First-principles data

- Ti4AuAlC2 (P-6m2): r2SCAN Re εr at 633 nm wavelength 3.8, Im(ε) at 633 nm 15
- C₄H₁₂ClP (P6₃mc): r²SCAN+rVV10 electron effective mass mn* (density of states) 0.60 mₑ, CB effective density of states at 300 K 1.2e+19 cm⁻³, E_CB2 − E_CB1 0.48 eV, effective mass of a hole (m*h) 18 mₑ, mdh* 25 mₑ, effective valence band density of states (300 K) 3e+21 cm⁻³
- SrCrRhP₂ (I4̄m2): r2SCAN log-log slope of magnetic moment versus volume 0.75, bulk modulus −V(∂P/∂V) 77.2 GPa
- Fe2Te3 (R-3): PBEsol calculated density 8.248 g/cm3, average nearest-neighbor distance 2.523 Å, lattice parameter a 6.609 Å, c-axis length 15.79 Å, mean first-shell distance at the Fe site 2.573 Å
- Sc₄Pd₃Al (P4/mmm): r2SCAN Re εr at 633 nm wavelength -4.3, Im(ε) at 633 nm 11
- P-4m2 InGaSb2(001) [zincblende (100)] on F-43m CdSe(100), fit 3: r²SCAN+rVV10 (remark: not checked against measurements) valence band offset Ev(InGaSb₂) − Ev(CdSe) 1.19 eV, conduction band offset Ec(InGaSb₂) − Ec(CdSe) 0.13 eV
- C₁₄H₉ClN₂O₂ (P2₁): r²SCAN+rVV10 stiffness matrix element C11 14.3 GPa, stiffness matrix element C12 8.0 GPa, stiffness matrix element C13 9.1 GPa, stiffness matrix element C22 17.9 GPa, stiffness matrix element C23 13.1 GPa, stiffness matrix element C33 15.0 GPa
- Ca₂Pt₄CuGa₃ (P4̄m2): r2SCAN mean Bader charge on calcium atoms 1.46 e, mean Bader charge on platinum atoms -1.14 e, mean Bader charge on copper atoms 0.13 e, mean Bader charge on gallium atoms 0.50 e